Simulation summary

compound  space group  system  functional  band gap (+) or band overlap (−) of the band structure used, in HSE06 with SOC [eV]
barium aluminum niobate  Fm-3m  temperature: 600, bands: hse06, doping: 21  r2SCAN's bands fitted to HSE06's (with spin-orbit coupling)  4.46
Ca3NbON3  R3m  temperature: 600, bands: hse06, doping: 21  r2SCAN's bands fitted to HSE06's (with spin-orbit coupling)  2.93